First-principles data

| Crystal | Symmetry | Functional | Result |
|---|---|---|---|
| Nd2SiO4Se | Pbcm | r²SCAN | volume of the conventional unit cell 493.4 Å³; number of formula units Z 4 |
| monoclinic LaPt3Au9 | C2/m | r²SCAN | volume of the conventional unit cell 487.8 Å³; number of atoms in the cell 26 |
| NbS2 | P-3m1 | vdW-DF | volume of the conventional unit cell 64.03 Å³; number of formula units Z 1 |
| orthorhombic Pb3Sn2SeTe4 | Imm2 | r²SCAN+rVV10 | volume of the conventional unit cell (Z = 2) 644.4 Å³ |
| cubic Sr4Te3 | Pm-3m | rev-vdW-DF2 | volume of the conventional unit cell 288.8 Å³; number of formula units Z 1; volume per atom 41.25 Å³ |
| orthorhombic EuInF5 | P212121 | PBE+U | volume of the conventional unit cell (28 atoms) 441.6 Å³ |
| monoclinic Li2MgSnSe4 | Pc | GGA-PBEsol | volume of the conventional unit cell 409.9 Å³; number of formula units Z 2; volume per atom 25.62 Å³ |
| tetragonal InGa2AlP4 | P-42m | MS2 | volume of the conventional unit cell 174.3 Å³; number of formula units Z 1 |